Computed values

ZnSiN2 in P3m1, at 4.5 GPa / DFT-PBEsol / hole mass (harmonic mean over directions): 0.658 m_e
cubic Ir₂ZnGe in Fm-3m / a learned potential, quasi-harmonic to first order, on a structure that the potential relaxed and DFT didn't / mean linear thermal expansion at 300 K by a learned potential: 9.5 10⁻⁶/K / mean linear thermal expansion from 300 to 1000 K by a learned potential: 9.8 10⁻⁶/K / mean Grüneisen parameter at 300 K by a learned potential: 2.35 / thermal pressure coefficient at 300 K by a learned potential: 6.77 MPa/K / thermal expansion along a at 300 K by a learned potential: 9.5 10⁻⁶/K / thermal expansion along b at 300 K by a learned potential: 9.5 10⁻⁶/K